We ran DFT (PBEsol) on ScAgSi in P6̄m2 and found that its wavenumber of the lowest-lying optical phonon at the Brillouin zone centre (negative if imaginary) is 132.1 cm⁻¹.

We ran DFT (r2SCAN) on CaHfZn₁₇ in R3m and found that its reflectivity (450 nm) is 65 %, its reflectivity (550 nm) is 60 %, its reflectivity (633 nm) is 61 % and its reflectivity (650 nm) is 62 %.

When carbon incorporated on the phosphorus sublattice in CdAsP in I2₁2₁2₁ (under the most favorable growth conditions for the defect) is calculated with r2SCAN with HSE06 band edges, the defect formation energy at mid-gap is 3.02 eV.

We ran SCAN+rVV10 on Ga₂AlBN₄ in P4̄2m and found that its average volume per atom is 9.6 Å³/atom.

When ordered AlAs₀.₈Sb₀.₂ in I4̄ is calculated with DFT (PBEsol), the θD^el is 355.3 K.

We ran r2SCAN+rVV10 on Y₆SnGe₂Se₃ in C2/m and found that its calculated electronic band gap Eg with SOC included is 0.00 eV.

We ran DFT (r2SCAN) on Nb₂RuPdSn₂ in I4̄2d and found that its absolute value of eQV_zz/h at the ruthenium nucleus is 14.0 MHz, its highest zero-field quadrupole resonance frequency of the Ru nuclei is 4.20 MHz, its electric field gradient Vzz at Sn is -2.92 ×10²¹ V/m² and its asymmetry parameter η of the Sn EFG tensor is 0.80.

When HfFeCo₄ in F4̄3m is calculated with DFT (r2SCAN) (remark: metallic, and in good metals electrons carry most of the heat), the B/G ratio is 2.46, the longitudinal sound velocity vL is 5.32 km/s, the transverse elastic wave velocity vt is 2.73 km/s, the average sound speed v_avg is 3.06 km/s, the Debye temperature (ΘD) is 391 K and the minimum lattice thermal conductivity is 1.1 W/m·K.

We ran DFT (r2SCAN) on Sr4N2HI in R-3m and found that its wavenumber of the lowest-lying optical phonon at the Brillouin zone centre (negative if imaginary) is 41.70 cm⁻¹, its mean electronic dielectric constant ε∞ is 5.050, its orientationally averaged refractive index in the long-wavelength limit is 2.247 and its birefringence (ne − no) is -0.020.

We ran PET-MAD-S 1.6 (machine-learned potential) on Fr₄MgP₂ in R3̄m and found that its wavenumber of the lowest-lying optical phonon at the Brillouin zone centre (negative if imaginary) is 23.79 cm⁻¹.

When Be₄SiO₃N₂ in I4̄m2 (temperature: 300, grain: 20) is calculated with DFT (r2SCAN), the lattice thermal conductivity along the most conductive direction at 300 K (BTE, r2SCAN) is 253.14 W/m·K, the κL (avg., isotopically pure, 300 K, r2SCAN-BTE) is 208.76 W/m·K, the relative weight of four-phonon processes in the scattering of heat-conducting phonons at 300 K (r2SCAN Boltzmann transport) is 3.9 %, the phonon MFP at 50% of cumulative κL at 300 K from the Boltzmann transport equation with r2SCAN is 83.8 nm, the κph,a (300 K, r2SCAN BTE) is 253.14 W/m·K and the b-axis lattice thermal conductivity at 300 K from the Boltzmann transport equation with r2SCAN is 253.14 W/m·K.

We ran r2SCAN shifted to the HSE06 gap on Ra₂PbO₄ in I4/mmm and found that its ordinary-ray index of refraction at a wavelength of 589 nm is 2.20 and its index of refraction for c-polarized light (589 nm) is 2.31.